Calculated properties

V₂RhIr₅ in Amm2 by r2SCAN meta-GGA => net magnetic moment 0.00 μB/formula unit
Sr3SnOSe4 in Pnma by r2SCAN meta-GGA => magnetic moment 0.00 μB/formula unit